Simulation summary

Calculations on a nitrogen dopant on an oxygen site complexed with a missing zinc atom in GaInO4Zn (P2/m, #10) (alloy with ordered site occupancy) with DFT-HSE06 (remark: N_O–v_Zn(+3) can rearrange into a lower defect; the host may rearrange around N_O–v_Zn(+3); N_O–v_Zn can rearrange into a lower defect) yield a spin magnetic moment in the +3 charge state of 0 μB.
With DFT-HSE06, we obtain for an aluminum dopant on a boron site complexed with a missing nitrogen atom in hexagonal BN (remark: Al_B–v_N(-1) has rearranged away from the named sites) a spin magnetic moment in the -1 charge state of 0 μB.
With DFT-HSE06, we obtain for a germanium dopant on an aluminum site complexed with a zinc dopant on an aluminum site in AlN a spin magnetic moment in the +1 charge state of 1 μB, a spin magnetic moment in the 0 charge state of 0 μB and a spin magnetic moment in the -2 charge state of 0 μB.
With DFT-HSE06, we obtain for a carbon dopant on an oxygen site complexed with an interstitial hydrogen atom in monoclinic O2Zr (P21/c, #14) (remark: C_O–H_i(+7) may not be converged) a spin magnetic moment in the +7 charge state of 0 μB.
With DFT-HSE06, we obtain for an aluminum dopant on a gallium site in GaN a spin magnetic moment in the 0 charge state of 0 μB.
Calculations on a nitrogen dopant on an oxygen site complexed with a nitrogen dopant on an oxygen site in quartz (O2Si) (P3221, #154) with DFT-HSE06 yield a spin magnetic moment in the +1 charge state of 1 μB, a spin magnetic moment in the -1 charge state of 1 μB and a spin magnetic moment in the -2 charge state of 0 μB.
With DFT-HSE06, we obtain for a zinc substitutional complexed with an interstitial fluorine atom in Si a spin magnetic moment in the +1 charge state of 2 μB, a spin magnetic moment in the 0 charge state of 1 μB and a spin magnetic moment in the -1 charge state of 0 μB.
Calculations on Mg on Si's site next to Mg on Si's site in 4H-SiC (P63mc) with DFT-HSE06 (remark: Mg_Si–Mg_Si(-4) may not be converged; Mg_Si–Mg_Si can rearrange into a lower defect) yield a spin magnetic moment in the -4 charge state of 0 μB.
With DFT-HSE06, we obtain for Sr on Hf's site next to Ti on Hf's site in monoclinic HfO2 (P21/c) (remark: the host may rearrange around Sr_Hf–Ti_Hf(+1); a lower state of Sr_Hf–Ti_Hf(+1) may be missing) a spin magnetic moment in the +1 charge state of 1 μB.
With DFT-HSE06, we obtain for an iron dopant on a gallium site complexed with a hafnium dopant on a gallium site in beta-Ga2O3 a spin magnetic moment in the +1 charge state of 5 μB and a spin magnetic moment in the 0 charge state of 4 μB.
Calculations on a titanium dopant on a hafnium site complexed with a missing silicon atom in HfO4Si (I41/amd, #141) with DFT-HSE06 (remark: the host may rearrange around Ti_Hf–v_Si(+1); a lower state of Ti_Hf–v_Si(+1) may be missing; Ti_Hf–v_Si can rearrange into a lower defect) yield a spin magnetic moment in the +1 charge state of 1 μB.
Calculations on an aluminum dopant on a silicon site complexed with a titanium dopant on a silicon site in beta-N4Si3 with DFT-HSE06 yield a spin magnetic moment in the 0 charge state of 1 μB, a spin magnetic moment in the -1 charge state of 0 μB and a spin magnetic moment in the -2 charge state of 1 μB.
With DFT-HSE06, we obtain for a calcium dopant on a lanthanum site complexed with a calcium dopant on a lanthanum site in rhombohedral perovskite AlLaO3 a spin magnetic moment in the -2 charge state of 0 μB.
With DFT-HSE06, we obtain for N on O's site in hexagonal La2O3 (P-3m1) (remark: the host may rearrange around N_O(+2)) a spin magnetic moment in the +2 charge state of 1 μB.
Calculations on Mo on In's site next to Zr on In's site in bixbyite In2O3 (Ia-3) with DFT-HSE06 yield a spin magnetic moment in the +4 charge state of 0 μB, a spin magnetic moment in the +3 charge state of 1 μB and a spin magnetic moment in the +2 charge state of 2 μB.